[r²SCAN] PtCu4Au3 in I4/mmm: Fermi-level DOS including spin-orbit effects = 0.27 per eV per atom
[r²SCAN] Hf-V-Ir compound Hf2V3Ir in R-3m, #166: Fermi-level DOS including spin-orbit effects = 0.43 per eV per atom, cohesive energy with SOC = 5.92 eV/atom
[r²SCAN] W-Mn-Pd compound WMn2Pd9 in P4/mmm, #123: Fermi-level DOS including spin-orbit effects = 0.44 per eV per atom
[r²SCAN] Ac-Mg-Pt-Zn compound AcMgPtZn2 in Imm2, #44: Fermi-level DOS including spin-orbit effects = 0.53 per eV per atom